Simulation summary

crystal & space group & case & functional & remark & result \\
\hline
Rh$_{3}$Sn & No. 139 & - & r²SCAN & - & states at Fermi level with spin-orbit coupling 0.91 per eV per atom \\
monoclinic zirconia & No. 14 & La$_{\mathrm{Zr}}$–F$_{\mathrm{O}}$ center & HSE & shallow levels aren't counted & lowest stable charge 0 e \\